DFT results

## W2V3 (Fmmm)
GGA-PBEsol results
unit cell volume: 281.9 Å³
number of formula units Z: 4